Calculations on In2F3 in C2/m with DFT (r2SCAN) yield a rate of change of the band gap with pressure of -120 meV/GPa, a computed bandgap volume deformation potential αV of 4.19 eV, a computed direct band gap deformation potential ∂Eg,dir/∂ln V of 1.11 eV and a bulk modulus B of 34.8 GPa. Calculations on SnIn4Se8 in R3m, No. 160 with r2SCAN+rVV10 yield a rate of change of the band gap with pressure of 58.3 meV/GPa, a computed bandgap volume deformation potential αV of -2.78 eV, a computed direct band gap deformation potential ∂Eg,dir/∂ln V of -3.16 eV and a bulk modulus B of 47.7 GPa. With DFT (r2SCAN), we obtain for MgGaRhO4 in Imma a rate of change of the band gap with pressure of 13.5 meV/GPa, a computed bandgap volume deformation potential αV of -2.69 eV, a computed direct band gap deformation potential ∂Eg,dir/∂ln V of -2.69 eV and a bulk modulus B of 200 GPa. With r2SCAN+rVV10, we obtain for Sn4SrSe6 in P1, No. 1 a rate of change of the band gap with pressure of -76.7 meV/GPa, a computed bandgap volume deformation potential αV of 1.69 eV, a computed direct band gap deformation potential ∂Eg,dir/∂ln V of 1.20 eV and a bulk modulus B of 22.0 GPa. With DFT (r2SCAN), we obtain for SnGa2MgN4 in I-42m, No. 121 a rate of change of the band gap with pressure of 31.9 meV/GPa, a computed bandgap volume deformation potential αV of -5.20 eV, a computed direct band gap deformation potential ∂Eg,dir/∂ln V of -5.20 eV and a bulk modulus B of 163 GPa. With DFT (r2SCAN), we obtain for alpha-Dy2S3 (remark: 4f levels left out) a rate of change of the band gap with pressure of -39.9 meV/GPa, a computed bandgap volume deformation potential αV of 3.40 eV, a computed direct band gap deformation potential ∂Eg,dir/∂ln V of 3.40 eV and a bulk modulus B of 85.4 GPa. With r2SCAN+U, we obtain for MnLa2CaO6 in R-3, No. 148 a rate of change of the band gap with pressure of 38.4 meV/GPa, a computed bandgap volume deformation potential αV of -5.30 eV, a computed direct band gap deformation potential ∂Eg,dir/∂ln V of -4.85 eV, a log-log slope of magnetic moment versus volume of 0.40 and a bulk modulus B of 138 GPa. With r2SCAN+rVV10, we obtain for SiSeS in C2/m, No. 12 a rate of change of the band gap with pressure of -223 meV/GPa, a computed bandgap volume deformation potential αV of 2.64 eV, a computed direct band gap deformation potential ∂Eg,dir/∂ln V of 1.20 eV and a bulk modulus B of 11.8 GPa.